- YSc4GaN6 (C2): r²SCAN unit cell volume (Z = 2) 280.3 Å³, volume per atom 11.68 Å³
- Tl4Sr8GaNb10ReO40 (No. 83): r²SCAN cell volume 929.3 Å³, number of formula units Z 1
- Zr3Ta6C8 (No. 162): r²SCAN unit cell volume 209.9 Å³, number of atoms in the cell 17
- NaIrS2 (No. 166): PET-MAD-S 1.6+D3(BJ) (machine-learned potential) unit cell volume (hexagonal axes) 207.2 Å³, number of formula units Z 3
- ordered Ti0.5Hf0.5O2 (No. 216): MACE-MPA-0 (machine-learned potential) volume of the conventional unit cell 665.1 Å³, number of atoms in the cell 24
- WCuAl (P3112): GGA-PBEsol volume of the conventional unit cell 126.6 Å³, number of atoms in the cell 9
- MgAg2GeSe4 (No. 42): HSE unit-cell volume 833.4 Å³, number of formula units Z 4
- Ga4N2AsSb (No. 115): MS-B86bl unit-cell volume 144.1 Å³, number of formula units Z 1
- V3W5 (P4/mmm): r²SCAN volume of the unit cell 118.4 Å³, number of formula units Z 1
- La2Au3Al5 (No. 72): r²SCAN unit-cell volume 830.0 Å³, number of atoms in the cell 40
- BeZn3SeTe3 (Amm2): GGA-PBEsol volume of the conventional unit cell (16 atoms) 399.3 Å³
- Ge2SSe (R-3m): GGA-PBE volume of the unit cell (hexagonal axes, 12 atoms) 255.2 Å³
- Y2NiAg (No. 38): AM05 cell volume (Z = 2) 172.9 Å³
- MoRu2 (No. 187): r²SCAN unit cell volume 85.08 Å³, number of atoms in the cell 6
- TiN (No. 221): LDA cell volume V (6 atoms) 66.72 Å³, volume per atom 11.12 Å³
- GeFe2O4 (No. 227): CHGNet 0.3.0 (machine-learned potential) unit cell volume (56 atoms) 619.0 Å³
- NbFe6Al5 (P2/m): r²SCAN unit cell volume (Z = 1) 153.7 Å³
- paraelectric RbH2PO4 (No. 122): vdW-DF2 cell volume V 433.9 Å³, number of formula units Z 4, volume per atom 13.56 Å³
- Cu2GaAlO4 (P-3m1): GGA-PBE volume of the unit cell 86.73 Å³, number of atoms in the cell 8
- Cs4As3Cl3 (No. 8): r²SCAN unit cell volume (20 atoms) 844.5 Å³, volume per atom 42.22 Å³
- Cr3Cu (No. 194): GGA-PBEsol unit cell volume (8 atoms) 90.81 Å³
- ZrRhP (Pnma): r²SCAN cell volume V 183.4 Å³, number of atoms in the cell 12
- SrInGa (No. 12): r²SCAN unit cell volume (12 atoms) 319.7 Å³, volume per atom 26.64 Å³
- Ca5YZn6 (No. 65): r²SCAN unit cell volume 575.5 Å³, number of atoms in the cell 24